Simulation summary

[r2SCAN meta-GGA] Ir7Sn4B3 in P63/m: n(B 2p) per atom summed over filled states = 2.5, occupied B 2p band center relative to the Fermi level = -5.14 eV
[r2SCAN meta-GGA] monoclinic BaTh(PO₄)₂ in C2/c: pressure dependence ∂νi/∂P of the highest-frequency vibration = 5.2 cm-1/GPa, Grueneisen coefficient of the highest-lying vibrational mode = 0.35, smallest Gruneisen parameter of phonon modes at 50 cm-1 and above = -3.2, B0 = 74 GPa
[r²SCAN+U] monoclinic NpV₂O₆ in C2/m: NV (300 K) = 1.5e+20 cm^-3, splitting between the top valence band and the next same-spin band = 0.16 eV, energy distance to the opposite-spin VBM = 1.94 eV
[r2SCAN meta-GGA] tetragonal In₂Ga₂Ge in P4/mbm: imaginary part of the interband dielectric function at 3 eV = 8.4, imaginary part of the interband dielectric function at 5 eV = 2.0
[r2SCAN meta-GGA] triclinic Li₂Ag₄P₆O₁₈·2H₂O in P1̄: bulk elastic modulus = 47 GPa
[r2SCAN meta-GGA] orthorhombic Fe₂Al in Pnma: average QTAIM charge of Fe = -0.68 e, average QTAIM charge of Al = 1.37 e
[HSE06 hybrid DFT] HgSnSbBi in R3m: electronic density of states near the Fermi level (within about 0.2 eV) = 0.250 states/eV per atom, average Fermi velocity = 5.657 10⁵ m/s
[r2SCAN meta-GGA] trigonal PtSi₄C₄Sn in P3m1, +1.5% (112̄0) biaxial strain: volume per atom = 13.0 Å^3/atom
[r²SCAN+DMFT at 600 K] monoclinic Li₂AgF₄ in C2/c: fractional character of one magnetic ion type at the poorer band-gap edge from DMFT = 49 %
[DFT-LDA] orthorhombic Ga₂Al₂As₃Sb in Cmm2: volume per atom = 23.7 Å^3/atom
[r²SCAN+rVV10 with HSE06 band edges] orthorhombic ScAlN₂ (100) [wurtzite (11-20)]/trigonal CaMg₂Bi₂ (101̄1) stack: valence band offset Ev(ScAlN₂) − Ev(CaMg₂Bi₂) = -1.60 eV, conduction band offset Ec(ScAlN₂) − Ec(CaMg₂Bi₂) = 2.04 eV
[r2SCAN meta-GGA] monoclinic Ca₂SnIrO₆ in P2₁/c: root-mean-square displacement of Ca along one axis at 298 K = 0.080 angstrom, root-mean-square displacement of Sn along one axis at 298 K = 0.056 angstrom, root-mean-square displacement of Ir along one axis at 298 K = 0.051 angstrom, root-mean-square displacement of O along one axis at 298 K = 0.081 angstrom